We ran r2SCAN meta-GGA on CaMn₂O₄ (#70) and found that its density is 4.33 g/cm³, its energy above competing phases is 46 meV/atom and its cohesive energy is 5.29 eV/atom. Experimentally, CaMn2O4 (marokite, Pbcm) has a density of 4.63 g/cm³ (calculated from X-ray cell).
We ran r2SCAN meta-GGA on Cd₃AsI₃ (#8) and found that its density is 4.93 g/cm³, its energy above competing phases is 13 meV/atom and its cohesive energy is 1.94 eV/atom.
When LiScSe₂ (#59) is calculated with r2SCAN meta-GGA, the density is 4.19 g/cm³, the energy above competing phases is 30 meV/atom and the cohesive energy is 4.47 eV/atom.
We ran r2SCAN+rVV10 on NaLiFe2Te4 (I-42m) and found that its density is 4.41 g/cm³, its energy above competing phases is 130 meV/atom and its cohesive energy is 3.20 eV/atom.
When RbAsTe2 (R-3m) is calculated with r2SCAN meta-GGA, the density is 5.08 g/cm³, the energy above competing phases is 107 meV/atom and the cohesive energy is 2.49 eV/atom.
We ran DFT (PBEsol) on PdPtAs4 (C2) (2 + 2 superlattice) and found that its density is 8.549 g/cm³, its mean distance to the nearest neighbour is 2.422 Å, its lattice constant a is 7.106 Å, its lattice constant b is 6.189 Å, its lattice constant c is 10.65 Å and its β of the conventional cell is 94.14 °.
When SiNF7 (R3m) is calculated with r2SCAN+rVV10, the density is 2.03 g/cm³, the energy above competing phases is 27 meV/atom and the cohesive energy is 3.87 eV/atom.
We ran r2SCAN+rVV10 on Rh₃CuSb₂ (#164) and found that its density is 10.90 g/cm³, its cohesive energy is 4.77 eV/atom and its states at Fermi level is 0.683 per eV per atom.